Calculated properties

crystal; space group; theory; result
Rb3NpTi2O8; P-3m1; r2SCAN; "magnitude of the spin contribution to the neptunium magnetic moment in the presence of SOC 1.65 Bohr magnetons; total spin magnetization with SOC 1.82 μB per formula unit"
UInMgCl6; P-31c; r²SCAN+U; "magnitude of the spin contribution to the uranium magnetic moment in the presence of SOC 2.61 Bohr magnetons; total spin magnetization with SOC 2.90 μB per formula unit"
UCuCl6; Cm; r²SCAN+rVV10; magnitude of the spin contribution to the uranium magnetic moment in the presence of SOC 1.02 Bohr magnetons
Ir5CoW2; Amm2; r2SCAN; magnitude of the spin contribution to the cobalt magnetic moment in the presence of SOC 1.66 Bohr magnetons
PtPd5Fe4; P4/mmm; r2SCAN; "magnitude of the spin contribution to the iron magnetic moment in the presence of SOC 3.29 Bohr magnetons; magnitude of the spin contribution to the palladium magnetic moment in the presence of SOC 0.36 Bohr magnetons; total spin magnetization with SOC 14.51 μB per formula unit"
FeCuEuRaO5; P4mm; r²SCAN+U; "magnitude of the spin contribution to the europium magnetic moment in the presence of SOC 5.99 Bohr magnetons; magnitude of the spin contribution to the copper magnetic moment in the presence of SOC 0.59 Bohr magnetons; magnitude of the spin contribution to the iron magnetic moment in the presence of SOC 3.70 Bohr magnetons"
SnTiCu2; P4/mmm; r2SCAN; magnitude of the spin contribution to the titanium magnetic moment in the presence of SOC 0.70 Bohr magnetons
UCsBS4; P2_1/m; r2SCAN; "magnitude of the spin contribution to the uranium magnetic moment in the presence of SOC 1.82 Bohr magnetons; total spin magnetization with SOC 1.91 μB per formula unit"
Ra2CuUS5; Cmc21; r²SCAN+rVV10; magnitude of the spin contribution to the uranium magnetic moment in the presence of SOC 1.11 Bohr magnetons
NpCs3Cl8; Cc; r²SCAN+U; "magnitude of the spin contribution to the neptunium magnetic moment in the presence of SOC 2.05 Bohr magnetons; total spin magnetization with SOC 1.88 μB per formula unit"
PuCuLa2S5; Cmc2_1; r2SCAN; "magnitude of the spin contribution to the plutonium magnetic moment in the presence of SOC 4.45 Bohr magnetons; total spin magnetization with SOC 4.80 μB per formula unit"
PaK2Cl4F2; C2/m; r²SCAN+rVV10; "magnitude of the spin contribution to the protactinium magnetic moment in the presence of SOC 0.71 Bohr magnetons; total spin magnetization with SOC 0.94 μB per formula unit"
SnNpBr5; P2_1/m; r²SCAN+rVV10; "magnitude of the spin contribution to the neptunium magnetic moment in the presence of SOC 3.59 Bohr magnetons; total spin magnetization with SOC 3.88 μB per formula unit"